Task: estimate the PET-OMAD-S (machine-learned potential) result for In2Ga2AlAs5 [I-4m2].
Answer: volume of the conventional unit cell 497.3 Å³ and number of atoms in the cell 20

Q: What does vdW-DF-C09 give for Mg$_{2}$Cd$_{3}$AuCu$_{2}$ [C222]?
A: The volume of the unit cell is 271.2 Å³ and the number of atoms in the cell is 16.

Task: estimate the DFT (r2SCAN) result for SrGdScZrS$_{6}$ [Pmc2$_{1}$].
Answer: volume of the unit cell (20 atoms) 440.0 Å³

Task: estimate the DFT (r2SCAN) result for WRe8Ir [Amm2].
Answer: volume of the conventional unit cell 295.0 Å³ and number of formula units Z 2

Task: estimate the DFT (PBE) result for B27 hafnium monoboride.
Answer: unit cell volume 104.2 Å³ and number of formula units Z 4

Q: What does optB88-vdW give for Ti$_{3}$Ir$_{2}$CuGa$_{2}$Al [Amm2]?
A: The unit cell volume is 269.9 Å³ and the number of formula units Z is 2.

Q: What does DFT (r2SCAN) give for Li2BaY2Sc2Te6 [R-3m]?
A: The conventional cell volume (hexagonal axes, Z = 3) is 1104 Å³.

Q: What does DFT (PBEsol) give for TlInAl$_{2}$Po$_{4}$ [P4/mcc]?
A: The unit cell volume (16 atoms) is 498.4 Å³ and the volume per atom is 31.15 Å³.

Task: estimate the DFT (r2SCAN) result for lithium aluminate [P4/nmm].
Answer: unit cell volume 65.44 Å³, number of atoms in the cell 8 and volume per atom 8.180 Å³

Task: estimate the r2SCANh result for lanthanum tungsten nitride [Pna2$_{1}$].
Answer: cell volume V 258.0 Å³, number of atoms in the cell 20 and volume per atom 12.90 Å³

Q: What does DFT (PBEsol) give for MoReS6 [P4/m]?
A: The cell volume is 161.4 Å³, the number of formula units Z is 1 and the volume per atom is 20.18 Å³.

Q: What does r2SCAN+D4 give for ZnMg3SeTeS2 [Pmm2]?
A: The conventional cell volume is 198.5 Å³ and the number of formula units Z is 1.

Task: estimate the DFT (r2SCAN) result for AuCu3-type PuPt$_{3}$.
Answer: cell volume (Z = 1) 70.88 Å³ and volume per atom 17.72 Å³

Q: What does DFT (r2SCAN) give for W$_{3}$P$_{2}$S$_{2}$ [R3m]?
A: The volume of the unit cell (hexagonal axes) is 348.4 Å³ and the number of atoms in the cell is 21.

Task: estimate the DFT (PBEsol) result for lithium scandate [R$\bar{3}$m].
Answer: volume of the unit cell (hexagonal axes, 12 atoms) 147.7 Å³ and volume per atom 12.31 Å³

Q: What does DFT (r2SCAN) give for Ruddlesden-Popper K$_{3}$Cu$_{2}$F$_{7}$?
A: The cell volume (24 atoms) is 340.8 Å³.

Q: What does DFT (PBEsol) give for ZnCd$_{3}$Hg$_{6}$S$_{2}$Te$_{8}$ [Cm]?
A: The unit cell volume is 1272 Å³, the number of atoms in the cell is 40 and the volume per atom is 31.80 Å³.

Q: What does DFT (r2SCAN) give for Y$_{2}$Ir$_{5}$B$_{4}$ [Fmmm]?
A: The volume of the conventional unit cell (Z = 4) is 605.4 Å³ and the volume per atom is 13.76 Å³.

Q: What does r2SCANh give for KCu$_{3}$S$_{2}$ [C2/m]?
A: The unit cell volume (24 atoms) is 428.6 Å³.

Q: What does DFT (r2SCAN) give for CmAs [Fm$\bar{3}$m]?
A: The unit-cell volume is 207.3 Å³ and the number of atoms in the cell is 8.

Q: What does MS-B86bl give for HfPtO4 [I41md]?
A: The unit cell volume is 285.8 Å³ and the number of atoms in the cell is 24.

Q: What does optB86b-vdW give for Mg$_{2}$SbAs$_{3}$ [C2]?
A: The unit cell volume is 305.4 Å³ and the number of formula units Z is 2.

Q: What does r2SCAN+rVV10 give for Cs6TeS [Imm2]?
A: The unit cell volume is 979.2 Å³ and the number of formula units Z is 2.

Q: What does DFT (r2SCAN) give for In$_{3}$AlP$_{3}$As [Pmm2]?
A: The cell volume V is 199.7 Å³ and the number of formula units Z is 1.